DFT results

TaN (P63/mmc) | PBEsol (remark: doubtful) | average Fermi velocity 4.310 10⁵ m/s
ZrPo (P63/mmc), +0.5% [1-100] uniaxial strain | r2SCAN (remark: doubtful) | average Fermi velocity 3.560 10⁵ m/s
LuSi (Cmcm), cell parameters taken from HfSi | HISS (remark: doubtful) | average Fermi velocity 5.855 10⁵ m/s
InRuSc2 (P4/mmm) | PBEsol (remark: doubtful) | average Fermi velocity 5.361 10⁵ m/s
GaCuNi2 (P4/mmm) | LDA (remark: doubtful) | average Fermi velocity 4.119 10⁵ m/s